DFT results

r2SCAN+U run on double perovskite RuNiY2O6 finished: volume of the unit cell (Z = 2) = 226.0 Å³
r2SCAN run on CoHoSi2 [Cmcm] finished: volume of the unit cell (Z = 4) = 253.8 Å³, volume per atom = 15.86 Å³
LDA run on ordered SnS0.25Se0.75 [Pm] finished: volume of the unit cell (8 atoms) = 196.8 Å³
r2SCAN+rVV10 run on ScTa2S6 [C2/m] finished: volume of the unit cell (Z = 2) = 372.1 Å³, volume per atom = 20.67 Å³
PBEsol, at 300 K with vibrations, on the crystal relaxed again in that run on barringerite (diiron phosphide) finished: volume of the unit cell = 97.29 Å³, number of atoms in the cell = 9, volume per atom = 10.81 Å³
HSE06 run on GaScCu2Se4 [I-42m] finished: volume of the unit cell = 373.5 Å³, number of atoms in the cell = 16
r2SCAN run on CuPt2Fe [P4/mmm] finished: volume of the unit cell = 54.76 Å³, number of formula units Z = 1
r2SCAN run on Ga5N3As2 [C2] finished: volume of the unit cell (Z = 2) = 302.4 Å³
PBEsol run on Cu2ScCaGe2 [P-3m1] finished: volume of the unit cell = 106.3 Å³, number of formula units Z = 1
PBEsol run on WNiB [Pnma] finished: volume of the unit cell (12 atoms) = 121.8 Å³
r2SCAN run on HgMg2Te3 [P61] finished: volume of the unit cell (36 atoms) = 1237 Å³
r2SCAN run on Zn2Mg3Sc3 [R3m] finished: volume of the unit cell (hexagonal axes, Z = 3) = 484.6 Å³, volume per atom = 20.19 Å³
r2SCAN run on Ti3Sc5N8 [R-3m] finished: volume of the unit cell (hexagonal axes, 48 atoms) = 505.4 Å³
r2SCAN+rVV10 run on VMo2Te6 [C2/m] finished: volume of the unit cell = 474.0 Å³, number of atoms in the cell = 18
MS2 run on Sr2HfRuO6 [P4/mmm] finished: volume of the unit cell (10 atoms) = 129.5 Å³
PET-MAD-S 1.6 (machine-learned potential) run on MoW2O9 [Cmmm] finished: volume of the unit cell (24 atoms) = 357.5 Å³